## Zr2Cu3Ga (Fmmm)
DFT (PBEsol) results
unit-cell volume: 728.4 Å³
number of formula units Z: 8
volume per atom: 15.17 Å³